a photodiode's simulation (drift-diffusion, with HSE06's gap and AMSET on r2SCAN's bands) predicts that Mg3CdO4 (Cm, No. 8) has a photodiode cut-off frequency of 6.28 GHz, a η × f_3dB of 6.28 GHz, a J_sat of 245.8 A/cm² and a QE at 248 nm of 100 %.
a photodiode's simulation (drift-diffusion, with HSE06's gap and carriers and r2SCAN's spectrum) predicts that MgAs4 (P2_1/c, No. 14) (wavelength: 850, thickness: 600, diameter: 5, bias: 1.2, gap: HSE06, bands: hse06) has a photodiode cut-off frequency of 32.43 GHz, a QE at 850 nm of 64 %, a η × f_3dB of 20.67 GHz and a J_sat of 10492.8 A/cm².